Ac4NiAl3O12 (I4/mmm, no. 139) | HSE06 hybrid DFT | largest unsigned sphere-projected magnetic moment among nickel sites: 0.92 μB
CuMn4O8 (C2/m, no. 12) | HSE06 hybrid DFT | largest unsigned sphere-projected magnetic moment among manganese sites: 3.32 μB | largest unsigned sphere-projected magnetic moment among copper sites: 0.73 μB
AgMnV2O7 (C2) | HSE06 hybrid DFT | largest unsigned sphere-projected magnetic moment among manganese sites: 3.34 μB
SrWF6 (R-3, no. 148) | HSE06 hybrid DFT | largest unsigned sphere-projected magnetic moment among tungsten sites: 0.96 μB
MnInTaO6 (P42nm, no. 102) | HSE06 hybrid DFT | largest unsigned sphere-projected magnetic moment among manganese sites: 2.65 μB
Ni5O8 (R-3m) | HSE06 hybrid DFT | largest unsigned sphere-projected magnetic moment among nickel sites: 1.70 μB
TbCu3Fe4O12 (Im-3) | HSE06 hybrid DFT (remark: 4f moments left out) | largest unsigned sphere-projected magnetic moment among iron sites: 3.97 μB
ZnMnFe4O8 (F-43m, no. 216) | HSE06 hybrid DFT | largest unsigned sphere-projected magnetic moment among iron sites: 4.04 μB | largest unsigned sphere-projected magnetic moment among manganese sites: 3.95 μB | largest unsigned sphere-projected magnetic moment among oxygen sites: 0.29 μB
Ce2NiF10·8H2O (P21/c, no. 14) | HSE06 hybrid DFT | largest unsigned sphere-projected magnetic moment among nickel sites: 1.75 μB
Rb2CuClF3 (Aea2) | HSE06 hybrid DFT | largest unsigned sphere-projected magnetic moment among copper sites: 0.78 μB
Na2InTiS4 (P2/m) | HSE06 hybrid DFT | largest unsigned sphere-projected magnetic moment among titanium sites: 0.82 μB
Mg2MnIrO6 (R3, no. 146) | HSE06 hybrid DFT | largest unsigned sphere-projected magnetic moment among manganese sites: 2.99 μB | largest unsigned sphere-projected magnetic moment among iridium sites: 0.60 μB | largest unsigned sphere-projected magnetic moment among oxygen sites: 0.11 μB
Ba3YZr2O9 (P-3m1) | HSE06 hybrid DFT | largest unsigned sphere-projected magnetic moment among oxygen sites: 0.13 μB
Sr2LaCu2GaO7 (Ima2, no. 46) | HSE06 hybrid DFT | largest unsigned sphere-projected magnetic moment among copper sites: 0.68 μB
LaCeAl2O6 (P4/mmm, no. 123) | HSE06 hybrid DFT | largest unsigned sphere-projected magnetic moment among cerium sites: 0.97 μB
ZnCrO(PO4) (C2/c) | HSE06 hybrid DFT | largest unsigned sphere-projected magnetic moment among chromium sites: 2.38 μB
Rb2NaYbBr6 (Fm-3m, no. 225) | HSE06 hybrid DFT | largest unsigned sphere-projected magnetic moment among ytterbium sites: 0.98 μB
SrSn2F11 (Cmmm) | HSE06 hybrid DFT | largest unsigned sphere-projected magnetic moment among fluorine sites: 0.87 μB
Fr3MoH8 (I-42m) | HSE06 hybrid DFT | largest unsigned sphere-projected magnetic moment among molybdenum sites: 0.40 μB
K2Np3O8(SeO3)2 (P-1, no. 2) | HSE06 hybrid DFT | largest unsigned sphere-projected magnetic moment among neptunium sites: 0.83 μB
Fr2CrBr4 (I4/mmm, no. 139) | HSE06 hybrid DFT | largest unsigned sphere-projected magnetic moment among chromium sites: 3.60 μB
Sr3Al2TaO9 (P-3m1) | HSE06 hybrid DFT | largest unsigned sphere-projected magnetic moment among oxygen sites: 0.26 μB
Ba4AgSn3O12 (Im-3m) | HSE06 hybrid DFT | largest unsigned sphere-projected magnetic moment among silver sites: 0.34 μB | largest unsigned sphere-projected magnetic moment among oxygen sites: 0.13 μB
CsSrRuCl6 (P312, no. 149) | HSE06 hybrid DFT | largest unsigned sphere-projected magnetic moment among ruthenium sites: 0.77 μB
Cu(VO)2(PO4)2 (P21/c, no. 14) | HSE06 hybrid DFT | largest unsigned sphere-projected magnetic moment among copper sites: 0.77 μB | largest unsigned sphere-projected magnetic moment among vanadium sites: 0.74 μB
KFe(SeO4)2 (R-3) | HSE06 hybrid DFT | largest unsigned sphere-projected magnetic moment among iron sites: 4.10 μB
InAlVCl6 (P-31c, no. 163) | HSE06 hybrid DFT | largest unsigned sphere-projected magnetic moment among vanadium sites: 2.48 μB
BaMn2(P2O7)2 (P-1) | HSE06 hybrid DFT | largest unsigned sphere-projected magnetic moment among manganese sites: 3.36 μB
PbCrNbO6 (P-31c, no. 163) | HSE06 hybrid DFT | largest unsigned sphere-projected magnetic moment among chromium sites: 2.40 μB
AlWO4 (Cmmm) | HSE06 hybrid DFT | largest unsigned sphere-projected magnetic moment among tungsten sites: 0.35 μB
Fe2OF3 (Pmn21, no. 31) | HSE06 hybrid DFT | largest unsigned sphere-projected magnetic moment among iron sites: 3.90 μB
Mn2PtO6 (P321, no. 150) | HSE06 hybrid DFT | largest unsigned sphere-projected magnetic moment among manganese sites: 2.62 μB